Computed values

r2SCAN+U gives monoclinic TlCuScF<sub>6</sub> (C2) a net magnetic moment μ of 0.11 μ_B/atom.

HSE06 predicts that mercury on the zinc site in tetragonal BaAg<sub>2</sub>Zn<sub>2</sub> (I4/mmm) (substitution level 1/10) has a density of states within about 0.4 eV of the Fermi energy of 0.419 states/eV per atom.

r2SCAN predicts that tetragonal Sr<sub>2</sub>MgCu<sub>3</sub>Ge<sub>4</sub> (P-4m2) has a NN Cu–Ge separation of 2.47 Å, a NN Mg–Ge separation of 2.63 Å and a NN Sr–Ge separation of 3.26 Å.

PET-OMAD-S (machine-learned potential) predicts that the (11-20) surface plane of rhombohedral TiCuAl<sub>2</sub> (R-3m) (film thickness 5.6 Å) has a surface energy σ of 1.41 J/m2.

r2SCAN gives tetragonal NbPd<sub>2</sub>Al<sub>3</sub> (P4/mmm) a ρλ figure of merit for c-axis transport of 13.23 10⁻¹⁶ Ω m².

HSE06 gives the (1 1 0) surface plane of quadruple perovskite SrCu<sub>3</sub>Sn<sub>4</sub>O<sub>12</sub> (terminated by 2 O, with O beneath, from the bulk band edges) a surface electron affinity (EA) of 4.32 eV.

MACE-MPA-0 (machine-learned potential) gives tetragonal Zn<sub>2</sub>ScPN<sub>4</sub> (I-4) (remark: without LO-TO splitting) a highest-frequency Γ mode without LO–TO splitting of 795 cm^-1.

PBEsol gives D019 Ti<sub>3</sub>In (P6<sub>3</sub>/mmc) a bulk resistivity at room temperature of 69.6 μΩ-cm.